DFT results

W4Ni2C (space group Fd-3m) by DFT-r2SCAN -> magnetic moment 0.00 μB per atom
AgHg(SO4)2 (space group C2/m) by DFT-r2SCAN -> magnetic moment 0.00 μB per atom
BiMnOsO6 (space group P42nm) by r2SCAN+U -> magnetic moment 0.11 μB per atom
HfCo2SiC (space group Cmcm) by DFT-r2SCAN -> magnetic moment 0.00 μB per atom
LuYO3 (space group Pnma) by DFT-r2SCAN -> magnetic moment 0.00 μB per atom
CsOsOBr4 (space group C2/m) by r2SCAN+rVV10 -> magnetic moment 0.00 μB per atom
Na3AsTe3 (space group P213) by r2SCAN+rVV10 -> magnetic moment 0.00 μB per atom
ZrTa3C4 (space group I4/mmm) by DFT-r2SCAN -> magnetic moment 0.00 μB per atom
spinel CuV2S4 by vdW-DF-cx (remark: in its own antiferromagnetic order) -> magnetic moment 0.00 μB per atom
Gd2CrNiSi4 (space group Pmmn) by DFT-r2SCAN -> magnetic moment 0.00 μB per atom
MoCr2Ge (space group Ama2) by DFT-r2SCAN -> magnetic moment 0.00 μB per atom
BaNiCo2Cl8 (space group P-3) by r2SCAN+U -> magnetic moment 0.33 μB per atom
Mn3PtN antiperovskite by DFT-r2SCAN (remark: not the ground state) -> magnetic moment 2.22 μB per atom
ZrNiSi2 (space group Cmcm) by DFT-PBEsol -> magnetic moment 0.00 μB per atom
UCoAl4 (space group P-62m) by DFT-r2SCAN -> magnetic moment 0.00 μB per atom
Pt5Ni4Ag (space group P4/mmm) by BEEF-vdW -> magnetic moment 0.42 μB per atom
AgNi2IO6 (space group R3), biaxial ε_∥ = -2%, (0001) plane by DFT-HSE06 (remark: not the ground state) -> magnetic moment 0.40 μB per atom
Ag2Cu2F7 (space group C2/m) by r2SCAN+U -> magnetic moment 0.18 μB per atom
C14 Laves phase NbFe2 (space group P63/mmc) by PBE+D3 -> magnetic moment 0.13 μB per atom
Au2IrWSe6 (space group P3) by r2SCAN+rVV10 -> magnetic moment 0.00 μB per atom
La6Ni3Zn (space group P21/m) by DFT-r2SCAN -> magnetic moment 0.06 μB per atom
Ti11Ir4Zn9 (space group Cmmm) by DFT-r2SCAN -> magnetic moment 0.12 μB per atom
Y3N (space group P3m1) by DFT-r2SCAN (remark: the magnetic order is undecided) -> magnetic moment 0.32 μB per atom
PdNiF6 (space group R-3), shear strain of +2.25% between the [0001] and [11-20] directions by LDA+U -> magnetic moment 0.25 μB per atom; vs experiment: unstrained PdNiF6 (LiSbF6 type, R-3): saturation moment per atom 0.177 μB (4.2 K, magnetization vs 1/H)
Co2AlSi2 (space group P-3m1) by DFT-PBEsol -> magnetic moment 0.00 μB per atom
LaSc7In8Se16 (space group C2/m) by HSEsol -> magnetic moment 0.00 μB per atom
PdRuMoO6 (space group P-1) by DFT-r2SCAN (remark: the magnetic order is undecided) -> magnetic moment 0.11 μB per atom
CeEuAgSi3 (space group Fmmm) by DFT-r2SCAN -> magnetic moment 0.17 μB per atom
Al2IrCrO8 (space group Cmmm), at the lattice parameters of Sc2IrCrO8 by DFT-HSE06 -> magnetic moment 0.25 μB per atom
K4MgPtS4 (space group Pccm) by DFT-HSE06 -> magnetic moment 0.00 μB per atom
HfTi4Ru (space group C2/m) by DFT-r2SCAN -> magnetic moment 0.00 μB per atom
URh2Si2 (space group I4/mmm), biaxial ε_∥ = +1.2%, (110) plane by PBEsol+SOC -> magnetic moment 0.00 μB per atom